Calculated properties

Within HSE06 with spin–orbit coupling, electrons in ordered GeSe0.5S1.5 (space group Cm) is found to have a thermoelectric power at 600 K and a carrier density of 1e+18 cm⁻³ of -515 μV/K, a thermoelectric power at 600 K and a carrier density of 1e+19 cm⁻³ of -319 μV/K, a thermoelectric power at 600 K and a carrier density of 1e+20 cm⁻³ of -143 μV/K and a thermoelectric power at 600 K and a carrier density of 1e+21 cm⁻³ of -66 μV/K.
GeNb2O6 (space group Cc) was studied in r2SCANh, where its calculated band gap E_g equals 2.70 eV.